{"compound": "Ir5La12Pt2", "space_group": "No. 12", "method": "DFT (r2SCAN)", "energy above the convex hull [meV/atom]": 77, "E_coh [eV per atom]": 5.69, "electronic density of states at the Fermi level N(EF) [per eV per atom]": 0.78, "γ_band [mJ/(mol K²)]": 34.8, "D_calc [g/cm³]": 8.46, "spin-orbit-corrected formation energy per atom [eV per atom]": -0.704}
{"compound": "MgZn10Zr", "space_group": "No. 47", "method": "DFT (r2SCAN)", "energy above the convex hull [meV/atom]": 55, "E_coh [eV per atom]": 1.98, "electronic density of states at the Fermi level N(EF) [per eV per atom]": 0.26, "γ_band [mJ/(mol K²)]": 7.2, "D_calc [g/cm³]": 6.82}